First-principles data

According to revPBE0, triclinic Na2La4Ta2S11O (P1) (pressurized to 6 GPa) has a theoretical smallest direct gap of 2.988 eV.
According to r2SCAN with HSE06 band edges, S_{i} in alpha-silver antimony disulfide (C2/c) (optimal growth conditions for forming the defect) has a formation energy ΔEf with the Fermi level at the center of the bandgap of 0.90 eV.